* Cu(BF4)F (space group P4/n): r2SCAN+U hull distance 11 meV per atom, density ρ 3.71 g cm⁻³